orthorhombic AgSbS (Pnma, #62) by hybrid DFT (HSE06) => unit cell volume 329.3 Å³, number of formula units Z 4
tetragonal ZnMoPt₆ (P4/mmm, #123) by PET-OMAD-S (machine-learned potential) => unit cell volume 117.8 Å³, number of atoms in the cell 8
NiCu9 (P-6m2) by DFT (r2SCAN) => unit cell volume 113.6 Å³, number of atoms in the cell 10
TaVS5 (I4mm) by DFT-LDA => unit cell volume (14 atoms) 420.4 Å³
orthorhombic Ba₂MoO₅ (Pnma, #62) by DFT (r2SCAN) => unit cell volume (Z = 4) 488.6 Å³
rhombohedral La₂ScTe (R3̄m, #166) by SevenNet-l3i5 (machine-learned potential) => unit cell volume (hexagonal axes) 420.7 Å³, number of formula units Z 3
MgZrNi2Sb2 (I-42d) by DFT (r2SCAN) => unit cell volume 449.0 Å³, number of formula units Z 4, volume per atom 18.71 Å³
monoclinic CdSnSb₂ (P2₁/c, #14) by r²SCAN+rVV10 => unit cell volume 512.5 Å³, number of formula units Z 4
orthorhombic Au₄ZnGe (Fddd, #70) by PET-OMat-S (machine-learned potential) (remark: doubtful: it relaxed to a cell whose proportions differ from the given one's by over 8%) => unit cell volume (Z = 8) 910.5 Å³
tetragonal CuPt (P4/mmm, #123) by DFT (PBEsol) => unit cell volume (Z = 1) 26.54 Å³
hexagonal BaHOBr (P6₃mc, #186) by SevenNet-l3i5 (machine-learned potential) => unit cell volume (8 atoms) 197.3 Å³
tetragonal Ti₄CuZn₃ (P4/mmm, #123) by DFT (r2SCAN) => unit cell volume (8 atoms) 120.6 Å³, volume per atom 15.08 Å³
tetragonal Cs₂CdPdF₆ (I4/mmm, #139) by DFT (r2SCAN) => unit cell volume (20 atoms) 372.6 Å³
Al3BAs3Sb (Amm2) by OFR2 => unit cell volume (Z = 2) 347.7 Å³, volume per atom 21.73 Å³
orthorhombic MgRh₆Zn₅ (Immm, #71) by DFT (r2SCAN) => unit cell volume (Z = 2) 324.2 Å³
n = 2 Ruddlesden–Popper Sr₃Ti₂O₇ by hybrid DFT (HSE06) => unit cell volume 307.4 Å³, number of formula units Z 2, volume per atom 12.81 Å³